Cd2SnSe3S (P1)
functional: HSE06
unit cell volume (Z = 1): 199.6 Å³

AgCl (silver chloride) (Pm-3m)
functional: PET-OMAD-S+D3(BJ) (machine-learned potential)
unit cell volume (Z = 1): 35.38 Å³

sodium platinum telluride NaPt2Te3 (R-3m)
functional: r2SCAN0
unit cell volume (hexagonal axes): 998.6 Å³
number of atoms in the cell: 36

ScGaBiAlO6 (R3)
functional: PBE
unit cell volume (hexagonal axes, 30 atoms): 337.6 Å³

Hf2CN (R-3m)
functional: r²SCAN
unit cell volume (hexagonal axes, 12 atoms): 144.7 Å³
volume per atom: 12.06 Å³

La4Sb2N2Se (C2/m)
functional: r2SCAN+rVV10
unit cell volume: 524.7 Å³
number of formula units Z: 2

lead niobium tin oxide Pb2NbSnO6 (P4/mmm)
functional: MACE-MPA-0 (machine-learned potential)
unit cell volume: 140.3 Å³
number of formula units Z: 1
volume per atom: 14.03 Å³

intermetallic BaCaPt2Ga2 (C2/m)
functional: PBEsol
unit cell volume: 273.7 Å³
number of formula units Z: 2

intermetallic TiRh5 (Cmmm)
functional: BEEF-vdW
unit cell volume: 173.0 Å³
number of atoms in the cell: 12

NaBrO3 (P213)
functional: r²SCAN
unit cell volume: 297.0 Å³
number of atoms in the cell: 20
volume per atom: 14.85 Å³

intermetallic Ba3SrZnCd (Amm2)
functional: r²SCAN
unit cell volume (12 atoms): 526.3 Å³
volume per atom: 43.86 Å³

WOSe (P-6m2)
functional: rev-vdW-DF2
unit cell volume: 94.28 Å³
number of atoms in the cell: 6
volume per atom: 15.71 Å³

LiYF2I2 (R3m)
functional: SevenNet-l3i5+D3(BJ) (machine-learned potential)
unit cell volume (hexagonal axes): 436.3 Å³
number of formula units Z: 3

cubic double perovskite strontium zinc tungstate
functional: r²SCAN
unit cell volume (40 atoms): 505.0 Å³
volume per atom: 12.62 Å³

LiTaSe3 (R3c)
functional: HSE06
unit cell volume (hexagonal axes, Z = 6): 659.5 Å³

Pb5Ge2Sn3 (Imm2)
functional: r²SCAN
unit cell volume (20 atoms): 717.6 Å³
volume per atom: 35.88 Å³